At the r2SCAN+rVV10 level, C₃H₉AsN₆O₄ (011) [P1̄, No. 2] (H-terminated, with H₂O₂ beneath) shows a surface energy of 0.2 J/m².
According to r2SCAN meta-GGA, Ag₃F₈ [P2₁/c, No. 14] (at 300 K) has an a-axis lattice thermal conductivity of a single 100 nm grain of 0.82 W/(m·K), a lattice contribution to the thermal conductivity along b within one grain of size 100 nm of 1.0 W/(m·K) and an intragranular κ_lat along the c axis (grain size 100 nm) of 1.3 W/(m·K).
At the r2SCAN meta-GGA level, LiTaNb₂N₄ (111) [Pmma, No. 51] shows a surface energy of 2.3 J/m².
At the r2SCAN meta-GGA level, BaPdSbO₆ [P312, No. 149] shows a Pd-projected spin moment magnitude from a calculation with spin-orbit coupling of 0.25 μ_B and a total spin magnetic moment with spin-orbit coupling of 0.99 μB per formula unit.
According to r2SCAN meta-GGA, AuIn6Ge2 [P-62m] has a Ge 4s PDOS per atom integrated over occupied states of 1.5, a normalized first moment of the occupied Ge 4s projected density of states about EF of -7.95 eV, a Ge 4p PDOS per atom integrated over occupied states of 2.7 and a normalized first moment of the occupied Ge 4p projected density of states about EF of -3.13 eV.
At the r2SCAN+rVV10 shifted to the HSE06 gap level, Na₃Sm₂TmSe₆ [C2/m, No. 12] (remark: 4f levels left out) shows a direct absorption onset at α = 1 μm⁻¹ of 3.46 eV, a calculated absorption edge offset above Eg of 0.88 eV, a direct absorption onset at α = 10 μm⁻¹ of 3.55 eV, a direct absorption coefficient at 589 nm of 0.00 per μm and an ideal solar cell efficiency for a 0.5 μm thick absorber with direct absorption only of 1.2 %.
According to HSE06 hybrid DFT, Li₈TaO₆ [P1̄, No. 2] has an ε∞ of 3.29, a refr. index of 1.81, a birefringence magnitude of 0.043, a reflectance in the transparent region below the gap of 0.084 and an electronic contribution to the polarizability of 13.4 Å³ per formula unit.
At the r2SCAN+U level, KV(SO₄)₂ [C2/m, No. 12] shows a magnetic moment of 0.0 μB/atom.